DFT results

As4Te2S [R-3m] / rVV10 / unit cell volume (hexagonal axes) 540.8 Å³ / number of formula units Z 3 / volume per atom 25.75 Å³
CoPd5Te4 [C2] / r²SCAN / unit cell volume (Z = 2) 420.6 Å³ / volume per atom 21.03 Å³
tetragonal PbTiO3 [P4mm] / r²SCAN / unit cell volume 64.52 Å³ / number of formula units Z 1
TaPt2Si3 [Pmc21] / MACE-MPA-0 (machine-learned potential) / unit cell volume (12 atoms) 184.1 Å³ / volume per atom 15.34 Å³
AuCu5Cl6 [P3m1] / GGA-PBEsol / unit cell volume 233.4 Å³ / number of formula units Z 1 / volume per atom 19.45 Å³
t-sodium tetrathiophosphate / r²SCAN / unit cell volume 341.1 Å³ / number of formula units Z 2
Y2NiPdAs2 [Pmc21] / GGA-PBEsol / unit cell volume (Z = 2) 222.5 Å³
YBiF6 [Fm-3m] / r²SCAN / unit cell volume (Z = 4) 700.8 Å³
BaRu [P63/mmc] / PET-OMAD-S (machine-learned potential) / unit cell volume (4 atoms) 116.0 Å³
MgTaPt2 [Fm-3m] / r²SCAN / unit cell volume 261.2 Å³ / number of atoms in the cell 16
K3NaO [Cmcm] / r²SCAN / unit cell volume 1716 Å³ / number of atoms in the cell 40
Ta6IrPd [I4/mmm] / HSE12s / unit cell volume (16 atoms) 272.8 Å³
TaIrNiAl [R3m] / r²SCAN / unit cell volume (hexagonal axes) 171.7 Å³ / number of formula units Z 3
W2MoSi6 [C222] / GGA-PBE / unit cell volume (18 atoms) 245.9 Å³
MgTa2O6 (magnesium ditantalate) [P42/mnm] / r²SCAN / unit cell volume 205.1 Å³ / number of atoms in the cell 18
CaPtO3 [Cmcm] / GGA-PBEsol / unit cell volume (20 atoms) 226.6 Å³